{"formula": "Mo4Fe3", "sg": "P6/mmm", "xc": "r2SCAN", "reflectance (450 nm) [%]": 61, "reflectance (550 nm) [%]": 64, "reflectance (633 nm) [%]": 65, "reflectance (650 nm) [%]": 66}
{"formula": "C2H4N2O4", "sg": "P-1, triclinic", "xc": "r2SCAN+SOC", "valence spin splitting [meV]": 0.00, "valence spin splitting coefficient α [eV Å]": 0.00, "conduction spin splitting [meV]": 0.00, "conduction spin splitting coefficient α [eV Å]": 0.00}